With PBEsol+DMFT at 600 K with a fixed double counting, we obtain for AlFe16Si11Ti4 in I4/mmm (double counting: fixed, bands: pbesol, kelvin: 600) a magnetic ions' share of the states at the poorer edge of the gap by DMFT, taken as 0 if there is no gap or a wide band sets it of 0.00 % and an electronic heat capacity coefficient by DMFT of 10 mJ/(mol K²).

With PBEsol+DMFT at 600 K with a fixed double counting, we obtain for Ti4GeC2 in Cmcm a magnetic ions' share of the states at the poorer edge of the gap by DMFT, taken as 0 if there is no gap or a wide band sets it of 0.00 % and an electronic heat capacity coefficient by DMFT of 8.75 mJ/(mol K²).

Calculations on Hf2Ti2C3 in C2/m with PBEsol+DMFT at 600 K with a fixed double counting yield a magnetic ions' share of the states at the poorer edge of the gap by DMFT, taken as 0 if there is no gap or a wide band sets it of 0.00 % and an electronic heat capacity coefficient by DMFT of 6.72 mJ/(mol K²).

Calculations on InNb2SnV4 in Pmmn with PBEsol+DMFT at 600 K with a fixed double counting yield a magnetic ions' share of the states at the poorer edge of the gap by DMFT, taken as 0 if there is no gap or a wide band sets it of 0.00 % and an electronic heat capacity coefficient by DMFT of 35.2 mJ/(mol K²).